Simulation summary

TcCl4 (space group I4/mmm, #139) was studied in r2SCAN+rVV10, where its magnetic moment equals 3.0 μB/formula unit.
CoFe (space group R-3m, #166) was studied in DFT-PBEsol, where its magnetic moment equals 4.57 μB/formula unit.
Within r2SCAN+rVV10, Y2CuSe (space group Cmcm, #63) is found to have a magnetic moment of 0.00 μB/formula unit.
Within DFT-PBE, KFeS2 (space group C2/c) is found to have a magnetic moment of 0.00 μB/formula unit.